We ran DFT-r2SCAN on Pd₅YCaP₂ (P4/mmm, No. 123) and found that its energy above hull is 60 meV/atom, its cohesive energy is 4.64 eV/atom, its states at Fermi level is 0.19 per eV per atom, its unenhanced Sommerfeld coefficient is 3.96 mJ/(mol K²) and its density is 8.00 g/cm³.
When Ir₆RuV (P4/mmm, No. 123) is calculated with DFT-r2SCAN, the energy above hull is 46 meV/atom, the cohesive energy is 6.97 eV/atom, the states at Fermi level is 0.81 per eV per atom, the unenhanced Sommerfeld coefficient is 15.20 mJ/(mol K²), the density is 19.45 g/cm³ and the formation energy with spin-orbit coupling is -0.255 eV/atom.
When AlNi₃La₂Si₄ (P-4m2, No. 115) is calculated with DFT-r2SCAN, the energy above hull is 35 meV/atom, the cohesive energy is 5.17 eV/atom, the states at Fermi level is 0.39 per eV per atom, the unenhanced Sommerfeld coefficient is 9.2 mJ/(mol K²) and the density is 5.91 g/cm³.
We ran DFT-r2SCAN on Zn₈TaZr₃ (R3m, No. 160) and found that its energy above hull is 27 meV/atom, its cohesive energy is 3.36 eV/atom, its states at Fermi level is 0.39 per eV per atom, its unenhanced Sommerfeld coefficient is 11.0 mJ/(mol K²), its density is 8.44 g/cm³ and its formation energy with spin-orbit coupling is -0.294 eV/atom.
We ran r2SCAN+rVV10 on Pd5RhTe12 (C2/m) and found that its energy above hull is 30 meV/atom, its cohesive energy is 3.57 eV/atom, its states at Fermi level is 0.39 per eV per atom, its unenhanced Sommerfeld coefficient is 16.6 mJ/(mol K²), its density is 7.83 g/cm³ and its formation energy with spin-orbit coupling is -0.339 eV/atom.
We ran DFT-r2SCAN on Ag3Zn7Al2 (P2/m) and found that its energy above hull is 101 meV/atom, its cohesive energy is 2.11 eV/atom, its states at Fermi level is 0.22 per eV per atom, its unenhanced Sommerfeld coefficient is 6.4 mJ/(mol K²) and its density is 7.24 g/cm³.
When V3Cr2W7 (Immm) is calculated with PBEsol+DMFT, the electronic heat capacity coefficient γ is 14.40 mJ/(mol K²).
When Co2VGa (Fm-3m) is calculated with DFT-r2SCAN, the energy above hull is 0.0 meV/atom, the cohesive energy is 4.56 eV/atom, the states at Fermi level is 0.28 per eV per atom, the unenhanced Sommerfeld coefficient is 2.60 mJ/(mol K²) and the density is 8.47 g/cm³.
When Sn₅GeTe₇ (C2/m, No. 12) is calculated with r2SCAN+rVV10, the energy above hull is 38 meV/atom, the cohesive energy is 3.19 eV/atom, the states at Fermi level is 0.45 per eV per atom, the unenhanced Sommerfeld coefficient is 13.9 mJ/(mol K²), the density is 6.31 g/cm³ and the formation energy with spin-orbit coupling is -0.191 eV/atom.
When TaPt2Ni (I4/mmm) is calculated with PBEsol+DMFT, the electronic heat capacity coefficient γ is 4.648 mJ/(mol K²).
When MgTi2Pt2 (P4/mbm) is calculated with DFT-r2SCAN, the energy above hull is 42 meV/atom, the cohesive energy is 5.32 eV/atom, the states at Fermi level is 0.46 per eV per atom, the unenhanced Sommerfeld coefficient is 5.40 mJ/(mol K²), the density is 10.05 g/cm³ and the formation energy with spin-orbit coupling is -0.829 eV/atom.
When ZnMg₃O₄ (P4/mmm, No. 123) is calculated with DFT-r2SCAN, the isochoric heat capacity (50 K) is 8.0 J/(mol K), the isochoric heat capacity (100 K) is 43.2 J/(mol K), the isochoric heat capacity (200 K) is 116.0 J/(mol K), the isochoric heat capacity (298 K) is 152.8 J/(mol K), the isochoric heat capacity (600 K) is 185.6 J/(mol K) and the isochoric heat capacity (1000 K) is 194.4 J/(mol K).
We ran PBEsol+DMFT on In₅RuLa (P4/mmm, No. 123) and found that its electronic heat capacity coefficient γ is 6.867 mJ/(mol K²).
We ran PBEsol+DMFT on Co₂IrTi₃ (P-3m1, No. 164) (+1% uniaxial strain along [1-100]) and found that its electronic heat capacity coefficient γ is 38.502 mJ/(mol K²).
We ran PBEsol+DMFT on NiIrMnV (Pmmm, No. 47) and found that its electronic heat capacity coefficient γ is 24.040 mJ/(mol K²).
We ran r2SCAN+rVV10 on GaY₈Te₄S₃ (R-3m, No. 166) and found that its energy above hull is 23 meV/atom, its cohesive energy is 5.34 eV/atom, its states at Fermi level is 0.26 per eV per atom, its unenhanced Sommerfeld coefficient is 9.8 mJ/(mol K²), its density is 5.65 g/cm³ and its formation energy with spin-orbit coupling is -1.767 eV/atom.